Computed values

| crystal | space group | method | remark | result |
|---|---|---|---|---|
| hexagonal IrAl3 | P63/mmc | r2SCAN meta-GGA | - | unit cell volume (Z = 2) 122.3 Å³ |
| orthorhombic ordered W0.5Mo0.5O2 | Pnc2 | SevenNet-0 (machine-learned potential) | doubtful: it relaxed to a cell whose proportions differ from the given one's by over 8% | unit cell volume (12 atoms) 149.3 Å³ |
| Ba2Ir5B4 | Fmmm | r2SCAN meta-GGA | - | unit cell volume 668.4 Å³; number of atoms in the cell 44 |
| cubic Mg3Ge | Fm-3m | DFT (PBEsol) | - | unit cell volume (Z = 4) 329.8 Å³; volume per atom 20.61 Å³ |
| tetragonal Sc4HfTaCo6 | I4/mmm | r2SCAN meta-GGA | - | unit cell volume 370.6 Å³; number of atoms in the cell 24 |
| hexagonal Al2Ge | P63/mmc | HSE06+D3(BJ) | - | unit cell volume (6 atoms) 128.3 Å³; volume per atom 21.39 Å³ |
| cubic Cu2PdSn | Fm-3m | WC | - | unit cell volume 233.8 Å³; number of atoms in the cell 16; volume per atom 14.61 Å³ |
| hexagonal CaAgGe | P63/mmc | r2SCAN meta-GGA | - | unit cell volume 130.7 Å³; number of formula units Z 2; volume per atom 21.78 Å³ |
| monoclinic CuCdGaS3 | Cm | SevenNet-0 (machine-learned potential) | - | unit cell volume (12 atoms) 255.3 Å³ |
| tetragonal GaScN2 | P4/mmm | DFT (PBE) | - | unit cell volume 43.10 Å³; number of formula units Z 1 |
| rhombohedral Ca2N | R-3m | DFT (PBEsol) | - | unit cell volume (hexagonal axes, Z = 3) 209.2 Å³ |
| monoclinic SrNiP6 | C2/m | DFT (PBEsol) | - | unit cell volume 302.7 Å³; number of formula units Z 2; volume per atom 18.92 Å³ |
| Y6SnGeC2 | Fm-3m | r2SCAN meta-GGA | - | unit cell volume (40 atoms) 912.8 Å³ |
| rhombohedral Co5Ga2As2 | R-3m | r2SCAN meta-GGA | - | unit cell volume (hexagonal axes, 27 atoms) 394.2 Å³; volume per atom 14.60 Å³ |
| tetragonal WCu2Ni | P4/mmm | r2SCAN meta-GGA | - | unit cell volume (4 atoms) 50.15 Å³ |
| Ga4PN2Sb | Pm | r²SCAN+SOC | - | unit cell volume 133.7 Å³; number of formula units Z 1 |
| tetragonal LiTlTe | P4/nmm | r²SCAN+rVV10 | - | unit cell volume 169.6 Å³; number of atoms in the cell 6; volume per atom 28.27 Å³ |
| monoclinic La2OsFeSi4 | Pm | DFT (PBEsol) | - | unit cell volume (Z = 1) 145.7 Å³; volume per atom 18.21 Å³ |
| cubic PdHg | Pm-3m | r2SCAN meta-GGA | - | unit cell volume 35.02 Å³; number of atoms in the cell 2; volume per atom 17.51 Å³ |
| orthorhombic YIrGe2 | Cmcm | MACE-MPA-0 (machine-learned potential) | - | unit cell volume 317.0 Å³; number of atoms in the cell 16 |
| monoclinic ZrTe2 | C2/m | MACE-MPA-0 (machine-learned potential) | - | unit cell volume 318.9 Å³; number of formula units Z 4 |
| monoclinic MgZnGe2O4 | Pm | DFT (PBE) | - | unit cell volume (8 atoms) 131.4 Å³ |
| C2O5F2 | P41212 | r²SCAN+rVV10 | - | unit cell volume (Z = 4) 424.1 Å³; volume per atom 11.78 Å³ |
| VSnSe4 | P-3m1 | DFT-LDA | - | unit cell volume 132.5 Å³; number of atoms in the cell 6; volume per atom 22.09 Å³ |